Calculated properties

Calculations on MgAg6Ge [P4/mmm] with DFT-r2SCAN yield a mean net atomic charge of Mg from Bader analysis of 1.56 e, a mean net atomic charge of Ag from Bader analysis of -0.25 e and a mean net atomic charge of Ge from Bader analysis of -0.05 e.

Calculations on Rb2PdI2Br4 [I4/mmm] with r²SCAN+rVV10 yield a mean net atomic charge of Rb from Bader analysis of 0.87 e, a mean net atomic charge of Pd from Bader analysis of 0.47 e, a mean net atomic charge of I from Bader analysis of -0.12 e and a mean net atomic charge of Br from Bader analysis of -0.49 e.